Computed values

Within r2SCAN+rVV10, Th2CN4 (Fmmm) is found to have a density of 8.12 g/cc, a decomposition energy (negative if stable) of -162 meV per atom and a cohesive energy (E_coh) of 7.09 eV atom⁻¹.
Within PBE, AlCrSc (Imma) is found to have a density of 3.96 g/cc, a decomposition energy (negative if stable) of 86 meV per atom, a cohesive energy (E_coh) of 4.11 eV atom⁻¹ and an electronic DOS g(E_F) of 0.94 per eV per atom.
Bi2Au2U (P-3m1) was studied in r²SCAN, where its density equals 12.27 g/cc, its decomposition energy (negative if stable) equals 76 meV per atom, its cohesive energy (E_coh) equals 3.59 eV atom⁻¹ and its electronic DOS g(E_F) equals 0.90 per eV per atom.
Measurements on unstrained CdTe (cubic, F-43m) find a density of 5.85 g/cm³. zinc-blende CdTe (F-43m) (+1% equibiaxial strain in (001)) was studied in PBEsol, where its density equals 5.788 g/cc, its average nearest-neighbor distance equals 2.818 angstrom, its minimum first-shell distance around Te equals 2.818 angstrom, its first-shell Te bond distance (max.) equals 2.818 angstrom and its (001) out-of-plane strain equals -1.362 %.
Within r2SCAN+rVV10, TbBiTe3 (R-3m) is found to have a density of 7.13 g/cc and a decomposition energy (negative if stable) of 35 meV per atom.
Pt2CaO4 (P4_2/mmc) was studied in PBEsol, where its density equals 9.04 g/cc and its electronic DOS g(E_F) equals 0.78 per eV per atom.
Within r2SCAN+rVV10, HgAg2O2 (P4_12_12) is found to have a density of 9.51 g/cc, a decomposition energy (negative if stable) of -16 meV per atom and a cohesive energy (E_coh) of 2.85 eV atom⁻¹.
Within r²SCAN, double perovskite ReMnCa2O6 (P2_1/c) is found to have a density of 5.93 g/cc, a decomposition energy (negative if stable) of 0 meV per atom and a cohesive energy (E_coh) of 5.71 eV atom⁻¹.
Within r2SCAN+rVV10, CuLuCl4 (I4_1/a) is found to have a density of 5.02 g/cc, a decomposition energy (negative if stable) of 48 meV per atom and a cohesive energy (E_coh) of 4.24 eV atom⁻¹.
In experiments on MnO (Fm-3m), the density is 5.43 g/cm³ (293 K) and the cohesive energy is 219 kcal/mol, or 4.75 eV per atom (six-coordinate structure). Within r²SCAN, B8 MnO is found to have a density of 5.47 g/cc, a decomposition energy (negative if stable) of 120 meV per atom and a cohesive energy (E_coh) of 4.82 eV atom⁻¹.
Experiment gives HfSrO3 (Pnma) a density of 7.6 g/cm³ (orthorhombic perovskite). orthorhombic HfSrO3 (Pnma) was studied in r²SCAN, where its density equals 7.64 g/cc, its decomposition energy (negative if stable) equals -49 meV per atom and its cohesive energy (E_coh) equals 6.99 eV atom⁻¹.
Within r²SCAN, PdMg7 (P2_1/m) is found to have a density of 2.84 g/cc, a decomposition energy (negative if stable) of 54 meV per atom, a cohesive energy (E_coh) of 2.17 eV atom⁻¹ and an electronic DOS g(E_F) of 0.27 per eV per atom.
Within r2SCAN+D4, Hg2AsOF5 (Pm) is found to have a density of 6.32 g/cc and a decomposition energy (negative if stable) of -23 meV per atom.
When NbKO3 (orthorhombic, Amm2) is measured, the density is 4.617 g/cm³. NbKO3 (C2/m) was studied in r²SCAN, where its density equals 3.79 g/cc, its decomposition energy (negative if stable) equals 45 meV per atom and its cohesive energy (E_coh) equals 5.89 eV atom⁻¹.
Ca3Fe2O4Br2 (I4/mmm) was studied in r2SCAN+rVV10, where its density equals 4.36 g/cc, its decomposition energy (negative if stable) equals 55 meV per atom and its cohesive energy (E_coh) equals 5.12 eV atom⁻¹.
In the lab, LaSe (Fm-3m) shows a cohesive energy of 5.503 eV per atom (extrapolated to 0 K from high temperature, Knudsen effusion mass spectrometry). rock-salt LaSe (Fm-3m) was studied in r²SCAN, where its density equals 6.36 g/cc, its decomposition energy (negative if stable) equals -240 meV per atom, its cohesive energy (E_coh) equals 5.49 eV atom⁻¹ and its electronic DOS g(E_F) equals 0.64 per eV per atom.
Zr3S2Se2Te2 (C2) was studied in r2SCAN+D3(BJ), where its density equals 5.097 g/cc, its average nearest-neighbor distance equals 2.659 angstrom, its lattice parameter a equals 6.608 angstrom, its b equals 11.44 angstrom, its lattice parameter c equals 6.484 angstrom and its conventional unit cell angle β equals 93.31 °.
Within r2SCAN+U+rVV10, VO3H3 (Cc) is found to have a density of 3.27 g/cc and a decomposition energy (negative if stable) of 24 meV per atom.
Within r²SCAN, AlCo2Si (Fm-3m) is found to have a density of 6.65 g/cc, a decomposition energy (negative if stable) of -3 meV per atom, a cohesive energy (E_coh) of 4.95 eV atom⁻¹ and an electronic DOS g(E_F) of 0.25 per eV per atom.
NbTi2CN2 (I4/mmm) was studied in PBEsol, where its density equals 6.371 g/cc, its average nearest-neighbor distance equals 2.112 angstrom, its lattice parameter a equals 3.046 angstrom, its lattice parameter c equals 12.85 angstrom and its average Nb-site bond length (6 nearest neighbors) equals 2.166 angstrom.
AgTlF4 (I-4m2) was studied in r2SCAN+rVV10, where its density equals 5.71 g/cc and its cohesive energy (E_coh) equals 3.18 eV atom⁻¹.
Within r2SCAN+rVV10, Al2HgPoTe3 (Cm) is found to have a density of 6.13 g/cc, a decomposition energy (negative if stable) of 41 meV per atom and a cohesive energy (E_coh) of 2.96 eV atom⁻¹.
Within PBE, LaKTe2 (R-3m) is found to have a density of 4.53 g/cc and a cohesive energy (E_coh) of 3.98 eV atom⁻¹.
As measured, TiRhLiO4 (spinel, Fd-3m) has a density of 4.94 g/cm³ (X-ray). TiRhLiO4 (Pmc2_1) was studied in LDA, where its density equals 5.33 g/cc.